Simulation summary

| crystal | space group | theory | result |
|---|---|---|---|
| Rh6FeCuGa8 intermetallic | I4/mmm | MACE-MPA-0 (machine-learned potential) | volume of the unit cell (32 atoms) 439.9 Å³ |
| Ga2Al2TeS3Se2 | P1 | MACE-MPA-0 (machine-learned potential) | volume of the unit cell 258.0 Å³; number of atoms in the cell 10 |
| SrMgAuAg intermetallic | R3m | DFT (PBEsol) | volume of the unit cell (hexagonal axes) 295.5 Å³; number of atoms in the cell 12 |
| In3AlP3Sb | Pmm2 | PET-OMAD-S (machine-learned potential) | volume of the unit cell (8 atoms) 209.0 Å³; volume per atom 26.13 Å³ |
| U2PN2 | P-3m1 | DFT (PBEsol) | volume of the unit cell 77.58 Å³; number of formula units Z 1 |
| osmium iridium aluminum germanide (OsIr2Al2Ge5) | I4/mmm | DFT (r2SCAN) | volume of the unit cell (Z = 4) 662.8 Å³; volume per atom 16.57 Å³ |
| CsAu4Cd4 | P4/mmm | r2SCAN+rVV10 | volume of the unit cell (Z = 1) 208.5 Å³ |
| Zr3Ni2S2 | R-3m | DFT (r2SCAN) | volume of the unit cell (hexagonal axes) 354.5 Å³; number of atoms in the cell 21 |